* triclinic Sr2BiV3O11 (P-1): r²SCAN shear modulus G 30.3 GPa, E-modulus 79.4 GPa, Poisson's ratio (μ) 0.31, mass density 4.82 g cm⁻³, bulk modulus (K) 69.0 GPa, universal anisotropy index A^U 0.50